DFT results

Compound  Space group  Method  Electronic contribution to the dielectric constant from r2SCAN
monoclinic TeSe2  C2, No. 5  r2SCAN  15.87
monoclinic BiAgO2  P2_1/m, No. 11  r2SCAN  5.85
cubic ordered Mg0.75Zn0.25O  Pm-3m, No. 221  r2SCAN  3.42